We ran r2SCAN+rVV10 on Ag1 Al1 Cu1 S4 Zn1 (I-4, no. 82) (wavelength: 1064, thickness: 10) and found that its red–green coordinate a* is -4, its CIELAB yellow-blue coordinate b* is -7, its C* value in CIELAB colour space is 8, its flat-surface solar absorptance is 77 %, its T_vis (daylight, 10 nm thick film) is 90 % and its width of the spectral range with hyperbolic behavior is 0.00 eV.